DFT results

BeHgS2 (P-4m2) was studied in PET-MAD-S 1.6 (machine-learned potential), where its cell volume (Z = 1) equals 78.03 Å³.
TiNbCo2Pt2Al2 (C222) was studied in MACE-MPA-0 (machine-learned potential), where its unit-cell volume (Z = 2) equals 226.8 Å³.
V2S5 (divanadium pentasulfide) (P2_1/m) was studied in r²SCAN+D3(BJ), where its unit cell volume (14 atoms) equals 280.7 Å³ and its volume per atom equals 20.05 Å³.
Within MACE-MPA-0 (machine-learned potential), LuSbO4 (P2/c) is found to have a unit cell volume (12 atoms) of 153.4 Å³.
Within PBE+D3(BJ), Mg4SnSiO8 (F-43m) is found to have a unit cell volume of 587.9 Å³, a number of formula units Z of 4 and a volume per atom of 10.50 Å³.
Within PET-MAD-S 1.6 (machine-learned potential), TiVC (Cmmm) is found to have a conventional cell volume of 144.7 Å³ and a number of atoms in the cell of 12.
Within DFT-PBEsol, Hf3TiPt18In2 (I4mm) is found to have a conventional cell volume of 751.1 Å³, a number of formula units Z of 2 and a volume per atom of 15.65 Å³.
alpha-tetrafluoromethane was studied in rVV10 (remark: doubtful: two programs disagree under rVV10), where its unit cell volume (Z = 4) equals 251.2 Å³.
CsPdO6Cl (P312) was studied in DFT-r2SCAN, where its cell volume V equals 138.7 Å³, its number of atoms in the cell equals 9 and its volume per atom equals 15.42 Å³.
Within r²SCAN+U, NaV4O9 (Pc) is found to have a unit cell volume (28 atoms) of 335.4 Å³ and a volume per atom of 11.98 Å³.
Within r²SCAN+D3(BJ), RaSrS2 (R-3m) is found to have a conventional cell volume (hexagonal axes) of 375.0 Å³, a number of atoms in the cell of 12 and a volume per atom of 31.25 Å³.
Within r²SCAN+rVV10, AlNbCl8 (P4_1) is found to have a unit cell volume of 1182 Å³ and a number of atoms in the cell of 40.
Zr2AgNiCu2In2 (P-4m2) was studied in DFT-r2SCAN, where its unit cell volume (Z = 1) equals 134.6 Å³.
Zr3CN2 (Immm) was studied in PET-OMat-S (machine-learned potential), where its cell volume (Z = 2) equals 149.4 Å³.
Within rev-vdW-DF2, orthorhombic silicon(IV) sulfide is found to have a conventional cell volume (Z = 4) of 291.5 Å³.
Within DFT-r2SCAN, Ti6TaPt5 (P2/m) is found to have a cell volume V of 189.8 Å³, a number of atoms in the cell of 12 and a volume per atom of 15.82 Å³.